Simulation summary

According to MACE-MPA-0 (machine-learned potential), Sr2Ge3O8 (C2/m) has a unit cell volume of 342.5 Å³ and a number of atoms in the cell of 26.

At the r2SCAN level, Sr2ZnIn (Fm-3m) shows a cell volume V (16 atoms) of 507.0 Å³.

According to PBEsol, Ge5Si3 (P3m1) has a cell volume of 173.0 Å³ and a number of formula units Z of 1.

According to PBEsol, Al3As2Bi (P3m1) has a volume of the conventional unit cell of 153.8 Å³ and a number of atoms in the cell of 6.

According to LDA, PbZnSSe (Amm2) has a volume of the unit cell (Z = 2) of 175.0 Å³ and a volume per atom of 21.87 Å³.

At the r2SCAN level, Al5Ge (Cmmm) shows a conventional cell volume (12 atoms) of 194.9 Å³.

At the BEEF-vdW level, K2CdSiS4 (I-42m) shows a cell volume V (16 atoms) of 407.8 Å³.

At the r2SCAN level, LiHgZn3InS6 (Pm) shows a unit cell volume of 980.6 Å³ and a number of formula units Z of 4.

According to PBEsol, the molybdenum gallium selenide Mo4GaSe8 (F-43m) has a volume of the unit cell of 1036 Å³, a number of atoms in the cell of 52 and a volume per atom of 19.93 Å³.

According to HSE06, intermetallic MgPtCuIn (F-43m) has a volume of the conventional unit cell of 262.3 Å³, a number of formula units Z of 4 and a volume per atom of 16.39 Å³.

At the LDA level, BaSiSe3 (C2/m) shows a cell volume V (Z = 4) of 534.0 Å³.

At the MACE-MPA-0 (machine-learned potential) level, PtCu6 (R-3) shows a cell volume V (hexagonal axes, Z = 3) of 265.1 Å³.

According to PBEsol, intermetallic CeAl (Cmcm) has a cell volume of 172.2 Å³, a number of formula units Z of 4 and a volume per atom of 21.53 Å³.

According to GFN1-xTB (tight binding), W4S7Se (Pm) has a volume of the conventional unit cell of 207.2 Å³ and a number of formula units Z of 1.

At the PET-OMAD-S (machine-learned potential) level, La2AsSb (R-3m) shows a unit-cell volume (hexagonal axes) of 377.0 Å³ and a number of formula units Z of 3.

At the MACE-MPA-0 (machine-learned potential) level, Be4SO3 (Amm2) shows a volume of the unit cell of 142.0 Å³ and a number of formula units Z of 2.

At the MEAM (force field) level, Pt2Mo-type VNi2 (Immm) (remark: doubtful: it relaxed to a cell whose proportions differ from the given one's by over 8%) shows a unit-cell volume (6 atoms) of 72.85 Å³.

According to SevenNet-l3i5+D3(BJ) (machine-learned potential), the magnesium zinc oxide MgZnO2 (P-4m2) has a cell volume of 48.17 Å³, a number of formula units Z of 1 and a volume per atom of 12.04 Å³.

According to HISS, intermetallic Co2NiRuAl4 (Pmm2) (remark: doubtful) has a unit-cell volume (8 atoms) of 98.29 Å³.

According to PET-OMAD-S (machine-learned potential), half-Heusler LiAlGe has a volume of the conventional unit cell of 211.3 Å³, a number of formula units Z of 4 and a volume per atom of 17.61 Å³.

According to r2SCAN, Ti3Nb2MoB4 (P2/m) has a volume of the conventional unit cell of 119.3 Å³ and a number of atoms in the cell of 10.

According to r2SCAN+U, the platinum chromium oxide PtCrO2 (R-3m) has a cell volume (hexagonal axes, Z = 3) of 133.9 Å³.

According to r2SCAN+rVV10, YB3O6 (C2/c) has a volume of the unit cell (Z = 4) of 378.8 Å³.

At the r2SCAN level, the bismuth tin telluride Bi4SnTe4 (C2/m) shows a unit cell volume (Z = 2) of 642.2 Å³ and a volume per atom of 35.68 Å³.

According to r2SCAN, the gadolinium boride GdB2 (P6/mmm) has a conventional cell volume of 37.32 Å³ and a number of atoms in the cell of 3.

At the r2SCAN+rVV10 level, NH4Sc(NH3)F4 (C2) shows a unit cell volume (56 atoms) of 476.0 Å³ and a volume per atom of 8.500 Å³.

At the PET-OMat-S (machine-learned potential) level, Zn8SeTe7 (P3m1) shows a cell volume of 461.1 Å³ and a number of formula units Z of 1.

At the r2SCAN level, intermetallic Ta5W4 (I4/mmm) shows a volume of the unit cell (Z = 2) of 305.1 Å³ and a volume per atom of 16.95 Å³.

According to r2SCAN, the lithium beryllium aluminum oxide LiBe2AlO4 (I-4) has a cell volume of 130.1 Å³, a number of formula units Z of 2 and a volume per atom of 8.130 Å³.

According to r2SCAN, the barium strontium titanium oxide BaSrTi2O6 (R3m) has a conventional cell volume (hexagonal axes, 30 atoms) of 374.7 Å³.

According to r2SCAN, the calcium cadmium selenide CaCdSe2 (P4/mmm) has a conventional cell volume (4 atoms) of 98.83 Å³.

At the r2SCAN+rVV10 level, orthorhombic perovskite MgTiO3 shows a volume of the conventional unit cell (20 atoms) of 195.4 Å³.